formula  space group  theory  E above hull [meV/atom]  cohesive energy per atom [eV per atom]  calculated density [g/cc]  ΔEf with SOC [eV per atom]
Zn4MnTe4Se  #82  r²SCAN+rVV10  38  2.87  5.48  -0.567